## crystal of GaP with beryllium doping of 10^19.3 per cm³, thermally annealed at 475 °C following 1000 °C growth at anion share 0.5 under hydrogen at 10^−1 bar
VASP (PBEsol) results
log10 of the free hole concentration p in cm⁻³: 19.30
supersaturation of the dopant: -0.600 eV

## 10^19.7 cm⁻³ Be-doped BAs from growth at 850 °C and anion share 0.6
HSE (25% exact exchange, 33% in cubic BN) defect energies in mass action results
log10 of the free hole concentration p in cm⁻³: 19.70
log₁₀(compensating charge density/cm⁻³): 12.59
supersaturation of the dopant: 0.379 eV